First-principles data

Formula  Symmetry  Theory  Result
L21 AlCo2Fe  -  r²SCAN  energy above hull 0.0 meV/atom; cohesive energy 4.82 eV/atom; states at Fermi level 0.23 per eV per atom; unenhanced Sommerfeld coefficient 2.12 mJ/(mol K²); density 7.36 g/cm³
trigonal AgBa6Ir  P-31c  r²SCAN  energy above hull 23 meV/atom; cohesive energy 2.97 eV/atom; states at Fermi level 0.76 per eV per atom; unenhanced Sommerfeld coefficient 14.40 mJ/(mol K²); density 4.50 g/cm³; formation energy with spin-orbit coupling -0.174 eV/atom
cubic B3Co10Mn  Fm-3m  r²SCAN  energy above hull 78 meV/atom; cohesive energy 5.02 eV/atom; states at Fermi level 0.88 per eV per atom; unenhanced Sommerfeld coefficient 29.0 mJ/(mol K²); density 8.06 g/cm³
orthorhombic Fe3Sn2  Pnma  r²SCAN  energy above hull 89 meV/atom; cohesive energy 4.01 eV/atom; states at Fermi level 0.45 per eV per atom; unenhanced Sommerfeld coefficient 5.25 mJ/(mol K²); density 8.32 g/cm³; formation energy with spin-orbit coupling 0.090 eV/atom